{"compound": "Ba4MgTe5 (barium magnesium telluride)", "space_group": "I4/mmm", "method": "hybrid DFT (HSE06)", "unit cell volume (20 atoms) [Å³]": 815.1}
{"compound": "Rb4Ba4TiNb2WO17", "space_group": "P1", "method": "DFT (r2SCAN)", "unit cell volume [Å³]": 531.9, "number of formula units Z": 1, "volume per atom [Å³]": 18.34}
{"compound": "AlBaSiH", "space_group": "P3m1", "method": "r2SCANh", "unit cell volume (Z = 1) [Å³]": 84.44, "volume per atom [Å³]": 21.11}
{"compound": "Gd2YO2", "space_group": "I4/mmm", "method": "DFT (PBEsol)", "unit cell volume (Z = 2) [Å³]": 245.8, "volume per atom [Å³]": 24.58}
{"compound": "L12 Al3Pu", "method": "DFT (PBEsol)", "unit cell volume [Å³]": 74.48, "number of atoms in the cell": 4}
{"compound": "β-quartz germania", "method": "PET-OMAD-S (machine-learned potential)", "unit cell volume (Z = 3) [Å³]": 147.8}
{"compound": "Na6O2ClBr", "space_group": "Cmmm", "method": "MACE-MPA-0 (machine-learned potential)", "unit cell volume (20 atoms) [Å³]": 400.9}
{"compound": "Hf3Zr5S4", "space_group": "Cm", "method": "hybrid DFT (HSE06)", "unit cell volume [Å³]": 473.8, "number of formula units Z": 2, "volume per atom [Å³]": 19.74}
{"compound": "intermetallic TiFeCoIn", "space_group": "F-43m", "method": "DFT (r2SCAN)", "unit cell volume [Å³]": 217.2, "number of formula units Z": 4}
{"compound": "dichromium carbide (Cr2C)", "space_group": "Fddd", "method": "DFT (r2SCAN)", "unit cell volume [Å³]": 422.3, "number of atoms in the cell": 48}
{"compound": "BaYbMg4Bi4", "space_group": "C2/m", "method": "DFT (PBEsol)", "unit cell volume [Å³]": 625.4, "number of atoms in the cell": 20}
{"compound": "ZrTa3Ge2", "space_group": "I4mm", "method": "PET-MAD-S 1.6 (machine-learned potential)", "unit cell volume (Z = 2) [Å³]": 213.1}
{"compound": "cubic lead hafnate", "space_group": "Pm-3m", "method": "MS2", "unit cell volume [Å³]": 68.96, "number of formula units Z": 1, "volume per atom [Å³]": 13.79}
{"compound": "Na3Ag3W2O6F6", "space_group": "R-3", "method": "r2SCAN+rVV10", "unit cell volume (hexagonal axes, Z = 3) [Å³]": 790.8}
{"compound": "CsBeBr3 (cesium beryllium bromide)", "space_group": "Cmc21", "method": "MS1", "unit cell volume [Å³]": 731.1, "number of formula units Z": 4}
{"compound": "intermetallic TaVFe", "space_group": "Imma", "method": "HISS", "remark": "doubtful: it relaxed to a cell whose proportions differ from the given one's by over 8%", "unit cell volume (12 atoms) [Å³]": 161.3, "volume per atom [Å³]": 13.44}
{"compound": "Hg3ZnSe4 (mercury zinc selenide)", "space_group": "I-42m", "method": "PET-MAD-S 1.6 (machine-learned potential)", "unit cell volume [Å³]": 444.6, "number of atoms in the cell": 16, "volume per atom [Å³]": 27.79}
{"compound": "intermetallic IrSn4", "space_group": "P4/nbm", "method": "DFT (r2SCAN)", "unit cell volume [Å³]": 232.3, "number of formula units Z": 2, "volume per atom [Å³]": 23.23}
{"compound": "Ho2FeTcO6 (holmium iron technetium oxide)", "space_group": "I4/m", "method": "PBE+U", "unit cell volume [Å³]": 241.8, "number of formula units Z": 2}
{"compound": "Ca2ZnP2", "space_group": "Cmc21", "method": "r2SCAN+rVV10", "unit cell volume (20 atoms) [Å³]": 434.2}
{"compound": "Mg2ZrTiO6 (magnesium zirconium titanium oxide)", "space_group": "I4mm", "method": "DFT (PBEsol)", "unit cell volume [Å³]": 265.6, "number of formula units Z": 2, "volume per atom [Å³]": 13.28}
{"compound": "rock-salt cadmium selenide", "method": "DFT-LDA", "unit cell volume [Å³]": 171.7, "number of formula units Z": 4, "volume per atom [Å³]": 21.46}
{"compound": "Ti2CoAl", "space_group": "P4/mmm", "method": "EAM (force field)", "remark": "doubtful: it relaxed to a cell whose proportions differ from the given one's by over 8%", "unit cell volume (Z = 1) [Å³]": 62.80}
{"compound": "La6HgInC2 (lanthanum mercury indium carbide)", "space_group": "P4/mmm", "method": "AM05", "unit cell volume [Å³]": 274.7, "number of formula units Z": 1, "volume per atom [Å³]": 27.47}